Simulation summary

MgCN2 (space group R-3m) by rMS-RPBEl => unit-cell volume (hexagonal axes, Z = 3) 136.0 Å³
cubic KCdF3 by GGA-PBE => unit-cell volume 89.07 Å³, number of atoms in the cell 5
trigonal C3 Nb4 V2 (space group P31m, no. 157) by r²SCAN => unit-cell volume (Z = 1) 117.6 Å³, volume per atom 13.07 Å³
tetragonal As2 Ca1 Si1 (space group I-42d, no. 122) by mBEEF => unit-cell volume (Z = 4) 393.0 Å³, volume per atom 24.56 Å³
rock-salt ZrO (space group Fm-3m) by GGA-PBEsol => unit-cell volume 92.79 Å³, number of atoms in the cell 8
LaPdGeO (space group P4/nmm) by r²SCAN => unit-cell volume (8 atoms) 151.4 Å³
TiMo2AlC2 MAX phase by r²SCAN => unit-cell volume 144.9 Å³, number of formula units Z 2
monoclinic Hf1 Nb2 Sn1 (space group P2_1/m, no. 11) by PET-OMAD-S (machine-learned potential) (remark: doubtful) => unit-cell volume (8 atoms) 157.3 Å³